GaAl4N5 (space group R3m), at 4 GPa
functional: r2SCAN meta-GGA
atomic volume: 10.4 Å^3/atom

AuSnSb (space group R3, No. 146), Zn replacing Au (site 1 of 3), 1 in every 12 substituted
functional: r2SCAN meta-GGA
N(E) within ~0.4 eV of E_F: 0.421 states/eV per atom

ZrIr2Pt (space group P4/mmm, No. 123)
functional: GGA-PBEsol
remark: without LO-TO splitting
ω_max(Γ): 207 cm-1

MgO (magnesium monoxide), B replacing Mg next to N replacing O
functional: HSE06 hybrid DFT
remark: B_Mg–N_O(+4) has rearranged away from the named sites; B_Mg–N_O(+4) may not be converged; N_O(+4) may not be converged
binding energy E_b (> 0 is attractive) for p-type limit, E_F = E_v: 3.20 eV